formula & space group & system & theory & remark & result & experiment \\
\hline
GaY2S & Cmcm & - & r2SCAN & - & worst-axis ρ0λ 35.1 ×10⁻¹⁶ Ω m² & - \\
Ba3Si2P4 & C2/c & - & r2SCAN+rVV10 and r2SCAN & - & Fröhlich α (electrons) 1.39; conduction-band polaron binding energy 31 meV; effective mass of the electron polaron 0.57 mₑ; hole Fröhlich coupling constant 2.06; binding energy of the hole polaron 48 meV; m* (hole polaron) 1.7 mₑ & - \\
Nb4MnS8 & P63/mmc & - & r2SCAN & - & E_f -1.31 eV per atom & - \\
CsPuS2O8 & R-3 & - & r2SCAN+U & - & calculated bandgap 2.10 eV & - \\
F-43m GaN(100) on Fm-3m NaI(100) & - & - & r2SCAN+rVV10 with HSE06 band edges & - & valence band offset ΔEv (positive if lower in NaI) 0.27 eV; conduction band offset ΔEc (positive if lower in NaI) -1.19 eV & - \\
GaNiCaSi & R3m & - & r2SCAN & - & perceptual lightness L* 73; a* (CIELAB colour) -4; b* coordinate in CIELAB colour space 7; CIELAB chroma C* 8 & - \\
CuY2Se & Cmcm & - & PET-OMAD-S (machine-learned potential) & - & volume 22.3 Å³ per atom & - \\
PuNp2K3S6 & C2/m & - & HSE06 & - & calculated minimum direct band gap 1.64 eV & - \\
CuIrSr2C & P4/mmm & - & r2SCAN & - & imaginary part of the interband dielectric function at 3 eV 6.5; imaginary part of the interband dielectric function at 5 eV 3.2 & - \\
CdMg26Se27 & Fm-3m & - & r2SCANh & - & volume 20.5 Å³ per atom & - \\
Li8Ba3Ca3Si4N12 & C2 & - & r2SCAN+rVV10 & - & calculated density 3.96 g cm⁻³; decomposition energy (negative if stable) 23 meV/atom; cohesive energy per atom 4.54 eV per atom & - \\
ZrLu2O5 & Cmcm & V_O, 8f lattice site located at 0, 0.05, 0.62 & r2SCAN with HSE06 band edges & - & double donor level (+1/+2) above Ev 3.09 eV; double donor level (+1/+2) below Ec 2.71 eV; donor level (0/+1) above Ev 4.11 eV; donor level (0/+1) below Ec 1.69 eV; acceptor level (-1/0) above Ev 5.23 eV; acceptor level (-1/0) below Ec 0.57 eV & - \\
cadmium ferrite (Fe2CdO4) & - & - & PBE0 & - & unit-cell edge length a 8.710 Å & a = 8.69 Å (cF56) \\
AlB4Sb5 & R3m & - & PET-OMat-S (machine-learned potential) & - & Hill shear modulus 51.34 GPa; Hill Young's modulus EH 126.8 GPa; C11 145.7 GPa; C12 28.91 GPa; C13 48.54 GPa; C33 183.2 GPa & - \\
Sn2Pb2S3Se & R-3m & - & AK13 & doubtful & directionally averaged hole effective mass (harmonic mean) 0.159 mₑ & - \\
P63/mmc NiAs(10-11) on Pnma LaAsTe(101) & - & - & r2SCAN+rVV10 with HSE06 band edges & this method failed a lab check: a barrier's change between two metals on one substrate & n-type Schottky barrier 0.303 eV; p-type Schottky barrier 0.152 eV & - \\